DFT results

According to r2SCAN+rVV10, GeSiTe4Tl2 [I-42m, no. 121] has a cell volume V of 500.5 Å³ and a number of atoms in the cell of 16.
According to r2SCAN+rVV10, C18H12 [C2/c, no. 15] has a volume of the conventional unit cell (120 atoms) of 1098 Å³ and a volume per atom of 9.150 Å³.
According to PBEsol, LaSeCl [Pnma] has a unit cell volume of 291.5 Å³, a number of atoms in the cell of 12 and a volume per atom of 24.29 Å³.
At the r²SCAN level, FeB-type BTi shows a volume of the conventional unit cell of 85.01 Å³ and a number of atoms in the cell of 8.
According to PET-OMAD-S (machine-learned potential), alpha-cristobalite SiO2 [P41212] has a unit cell volume (12 atoms) of 178.2 Å³.
At the optB86b-vdW level, cubic spinel CdCr2O4 shows a cell volume V of 639.0 Å³, a number of atoms in the cell of 56 and a volume per atom of 11.41 Å³.
At the PBE level, Cd2Te3Zn [I-4m2, no. 119] shows a unit cell volume of 407.1 Å³ and a number of formula units Z of 2.
According to HSE06, BeHg2Te4Zn [R3m, no. 160] has a cell volume V (hexagonal axes) of 728.9 Å³ and a number of formula units Z of 3.